DFT (r2SCAN) run on TaAlRu4 (space group F-43m, cubic) finished: volume per atom = 15.0 Å3/atom
r2SCAN, against HSE06's band edges run on β-Si3N4 (space group P63/m), Ga on Si's site finished: acceptor level position above Ev = 0.90 eV, ionization energy of the deepest defect level, measured from the nearer band edge = 0.90 eV, defect-related photoluminescence (PL) peak energy = 4.20 eV, classical capture barrier = 6.51 eV
r2SCAN+rVV10 run on Mn2RhTe6 (space group P-31m, trigonal) finished: Fermi-level DOS projected onto Mn 3d orbitals (per eV per Mn atom) = 0.099, Fermi-level DOS projected onto Rh 4d orbitals (per eV per Rh atom) = 0.13, Fermi-level DOS projected onto Te 5s orbitals (per eV per Te atom) = 0.005, Fermi-level DOS projected onto Te 5p orbitals (per eV per Te atom) = 0.30
DFT (r2SCAN) run on Ti3C2N (space group I4/mmm, tetragonal) finished: phonon-induced electrical resistivity parallel to the basal plane at room temperature = 15.04 μΩ-cm, phonon resistivity ρph parallel to c at room temperature = 13.62 μΩ-cm, electron-phonon coupling constant λ = 0.406, conduction-electron mean free path at room temperature = 8.871 nm
DFT (PBEsol) run on La2MnPd3P4 (space group P-4m2, tetragonal) (remark: not the ground state) finished: density ρ = 7.456 g cm⁻³, mean distance to the closest neighbouring atom = 2.566 Å, a-axis lattice constant = 4.254 Å, lattice parameter c = 9.551 Å, average distance from the Pd site to the atoms in its nearest-neighbour shell = 2.420 Å
DFT (r2SCAN) run on FeNiRh2 (space group I-4m2) finished: ρ × λ (worst axis) = 9.59 ×10⁻¹⁶ Ω m², charge-current spin polarization Pj = 8 %
DFT (r2SCAN) run on SrPd3O4 (space group Pm-3n) finished: density ρ = 7.83 g cm⁻³, energy above the lowest-energy combination of other phases = -87 meV per atom, E_coh per atom = 4.49 eV per atom, density of states at the Fermi level = 0.14 per eV per atom
DD-RSH-CAM run on V2O3(SeO3)2 (space group P2_1/c, monoclinic), S substitutional on O, Wyckoff 4e, x = 0.06, y = 0.54, z = 0.84 (remark: further charges may be stable) finished: transition level ε(+4/+2) measured from the VBM = 2.28 eV, transition level ε(+4/+2) measured down from the CBM = 2.38 eV, transition level ε(+2/0) measured from the VBM = 2.47 eV, transition level ε(+2/0) measured down from the CBM = 2.19 eV
MACE-MPA-0+D3(BJ) (machine-learned potential) run on Zn5SSe4 (space group R3m, rhombohedral), (11-20) plane strained biaxially by -1.2% finished: ΔE vs. the undeformed cell = 2.429 meV per atom, average in-plane stress (σxx + σyy)/2 (tensile > 0) = -1.469 GPa
r2SCAN+rVV10 run on Pb3O2I2 (space group Pnma, orthorhombic) finished: me* along c = 0.53 mₑ, electron effective mass me* along the b direction = 0.57 mₑ, electron effective mass along [100] = 1.8 mₑ
r2SCAN + spin-orbit coupling run on cubic La2O3 (space group Ia-3), holes finished: thermoelectric power at 600 K and a carrier density of 1e+18 cm⁻³ = 734 μV K⁻¹, thermoelectric power at 600 K and a carrier density of 1e+19 cm⁻³ = 536 μV K⁻¹, thermoelectric power at 600 K and a carrier density of 1e+20 cm⁻³ = 340 μV K⁻¹, thermoelectric power at 600 K and a carrier density of 1e+21 cm⁻³ = 158 μV K⁻¹
r2SCAN+rVV10 run on tetragonal Ba4As2O(110)/tetragonal SnO2(110) stack finished: work of separation W_sep = 1.02 J m-2, closest atomic contact across the interface = 2.54 Å, interface dipole potential = -3.38 eV
vdW-DF-cx run on 1T-NbTe2 finished: mean density of states in a window of roughly ±0.2 eV centred on EF = 0.680 states/eV per atom, avg. Fermi velocity vF = 4.383 10⁵ m/s
DFT (r2SCAN) run on Ca8Sb4H2IBr (space group I422), (101) surface (remark: perhaps lowered by a distortion) finished: surface formation energy = 0.31 J m-2
DFT (r2SCAN) run on AlSe (space group Pnnm, orthorhombic) finished: theoretical bandgap = 1.90 eV
DFT (r2SCAN) run on Fe2SnSb2 (space group C2/c, monoclinic) finished: Weiss temperature = 329 K
r2SCAN+rVV10 run on Rb3Pm3PaS8 (space group R-3m) finished: conduction-band effective mass = 0.80 mₑ
r2SCAN+rVV10 run on C18H46Cl2N2O2Si2 (space group P-1) finished: bulk modulus B0 = 12 GPa
hybrid DFT (HSE06) run on DyAl3Cl12 (space group P3_112, trigonal), (10-12) slab, terminated by Cl over 2 Cl, from the bulk band edges (remark: 4f levels left out) finished: E_vac − E_CBM = 3.32 eV
DFT (r2SCAN) run on MgCuSn (space group P-62m, hexagonal) finished: color coordinate L* = 87, redness (a*) = -3, CIELAB b* = 0.00, chroma C* = 3
DFT (r2SCAN) run on IrAsSe (space group Pca2_1, orthorhombic) (remark: without LO-TO splitting) finished: highest phonon wavenumber at q = 0 (without LO–TO splitting) = 285 cm^-1
DFT (r2SCAN) run on MgZr (space group P-3m1, trigonal) finished: absorption cross section per unit volume of a small sphere in water from 400 to 700 nm = 14 μm²/μm³, absorption cross section per unit volume of a small sphere in water from 700 to 1350 nm = 4.0 μm²/μm³
DFT (r2SCAN) run on Na4CaH6 (space group Cmcm) finished: E_above_hull = 36 meV per atom, E_coh per atom = 2.21 eV per atom, density ρ = 1.53 g cm⁻³
r2SCAN+rVV10 run on Rb2KAt3 (space group P-3m1) finished: magnitude of CQ(K) = 0.330 MHz, highest nuclear quadrupole resonance frequency of potassium = 0.165 MHz
mBEEF run on Fe6Pt3PdNi2 (space group P4/mmm) (remark: doubtful: it includes the strain energy of another functional's geometry) finished: heat of formation = -0.27 eV per atom
AMSET, without screening, in r2SCAN with spin-orbit coupling run on Sr2Sn (space group Pnma), temperature: 900, carriers: electrons, doping: 19 finished: electron mobility at 900 K (AMSET) = 26 cm²/Vs, AMSET thermopower at n = 10¹⁹ cm⁻³ and T = 900 K = -339 μV K⁻¹, AMSET power factor at 900 K and optimal electron doping = 12.6 μW/(cm K²)
MS-PBEl run on LaRu2SiAs (space group I4mm, tetragonal), P = 2 GPa finished: mean density of states in a window of roughly ±0.2 eV centred on EF = 0.418 states/eV per atom
DFT (r2SCAN) run on YIrGa6 (space group P4/mmm, tetragonal) finished: electronic density of states N(EF) with SO coupling = 0.30 per eV per atom
r2SCAN+rVV10 run on ZnO-SnO2-WO3-SiO2 glass (molar ratio 42:27:18:13) (remark: a learned potential made the glass; this method failed its lab check; its conductivities tend to be low) finished: Allen-Feldman thermal conductivity at 600 K = 0.691 W/m-K
DFT (PBEsol) run on CsGaCl3 (space group P-1, triclinic) finished: heat of formation = -1.56 eV per atom
DFT (r2SCAN) run on ScCu2Si (space group Cmcm), neutral Si-on-Cu antisite, 32-atom cell finished: mean density of states in a window of roughly ±0.4 eV centred on EF = 0.310 states/eV per atom
DFT (r2SCAN) run on LaRhPO (space group P4/nmm, tetragonal) finished: D(EF) = 0.31 per eV per atom